Calculated properties

compound & symmetry & theory & result \\
\hline
Sc3HfSi4O13N & C2/m & r2SCAN & volume of the unit cell (88 atoms) 1023 Å³; volume per atom 11.62 Å³ \\
Cs2TiSnO4 & Pmmn & r2SCAN & cell volume (16 atoms) 342.4 Å³ \\
Sc2NiP & Amm2 & PET-OMat-S (machine-learned potential) & conventional cell volume 134.5 Å³; number of formula units Z 2 \\
CuGaS2 & P3m1 & PBE+U & unit cell volume 78.22 Å³; number of atoms in the cell 4 \\